Task: estimate the r²SCAN result for TiSi in No. 63.
Answer: lowest zone-center optical phonon frequency (negative if imaginary) 194.3 1/cm

Q: What does r2SCAN+rVV10 give for Y3BiSe2 in No. 164?
A: The wavelength at the reflectance minimum is 480 nm and the R_min at the reflectivity dip is 25 %.

Q: What does r2SCAN + spin-orbit coupling give for Y5O4(TeO3)2Br3 in C2/m?
A: The valence-band spin splitting is 0.00 meV, the valence-band spin-splitting coefficient α is 0.00 eV Å, the conduction-electron spin splitting is 0.00 meV and the spin-splitting parameter α of the conduction band is 0.00 eV Å.

Task: estimate the HSE06+D3(BJ) result for substitutional Te on the S site (site 2 of 3) in Ta2PdS6 in No. 12 (substituted fraction x = 1/18).
Answer: density of states within about 0.4 eV of the Fermi energy 0.047 states/eV per atom

Q: What does r²SCAN give for Mg3Ni in No. 62?
A: The ε_1 at 633 nm is -13 and the imaginary relative permittivity (2nk) at 633 nm is 22.

Task: estimate the r²SCAN result for KNa11Rh6F36 in No. 1.
Answer: mean atomic volume 13.1 Å^3/atom

Q: What does HSE give for C10H12N2O3S in No. 2?
A: The calculated energy band gap is 3.18 eV.

Task: estimate the r²SCAN result for the (100) surface of Zn3N2 in Ia-3 (ending in half a plane of Zn over half a plane of N, half a plane of N, half a plane of N, half a plane of Zn and 2 Zn).
Answer: mean in-plane tensile surface stress -0.8 N/m

Q: What does r²SCAN give for La2MgPt3Ge4 in P-4m2?
A: The mean Bader atomic volume of lanthanum is 21.6 Å³, the mean Bader atomic volume of magnesium is 6.1 Å³, the mean Bader atomic volume of platinum is 24.6 Å³ and the mean Bader atomic volume of germanium is 19.0 Å³.

Task: estimate the r²SCAN result for ScTi5Ru2Al4 in No. 107.
Answer: enthalpy of formation -0.49 eV atom⁻¹

Q: What does GGA-PBEsol give for In6PAs2Sb3 in No. 156?
A: The lowest zone-center optical phonon frequency (negative if imaginary) is 23.41 1/cm, the κ_l,avg (300 K) is 7.806 W/mK, the lattice thermal conductivity perpendicular to the c axis at 300 K is 8.625 W/mK and the lattice thermal conductivity (κ_xx + κ_yy + κ_zz)/3 at 300 K with one isotope per element is 7.829 W/mK.

Task: estimate the HISS result for Pb3Se4 in No. 55 (remark: doubtful: it relaxed to a cell whose proportions differ from the given one's by over 8%).
Answer: calculated energy band gap 0.33 eV

Q: What does r2SCAN+rVV10 give for ZrBi4 in I-42m?
A: The interband contribution to ε_2 at 3 eV is 17 and the interband contribution to ε_2 at 5 eV is 8.1.

Q: What does HISS give for SiS2 in No. 154 (at p = 3 GPa)?
A: The calculated energy band gap is 3.82 eV.

Task: estimate the r2SCAN+rVV10 result for Sr2InSbS5 in No. 36.
Answer: calculated smallest direct gap 2.02 eV and calculated electronic band gap E_g with SOC included 1.49 eV

Q: What does r²SCAN give for Ba2ZnIn4Ga3 in No. 115?
A: The hyperbolic bandwidth is 0.00 eV and the mean imaginary dielectric constant ε₂ due to interband transitions at wavelengths of 800 to 2500 nm is 27.